Calculated properties

Compound & Space group & System & Functional & Lattice thermal conductivity κ$_L$ of an individual 100 nm crystallite along the a axis [W/m-K] & Lattice thermal conductivity along the b axis within a single 100 nm grain [W/m-K] & Lattice contribution to the thermal conductivity along c within one grain of size 100 nm [W/m-K] \\
\hline
AlPTe$_4$ & No. 112 & at 300 K & r2SCAN+rVV10 & 0.75 & 0.75 & 0.49 \\
AuGaS2 & Cc & at 300 K & DFT-r2SCAN & 2.1 & 1.0 & 1.5 \\
ZnAlAsSe & No. 160 & at 300 K & DFT-r2SCAN & 10 & 10 & 6.2 \\
Fe$_3$TeO$_8$ & No. 3 & at 300 K & r2SCAN+U & 6.6 & 5.7 & 8.5 \\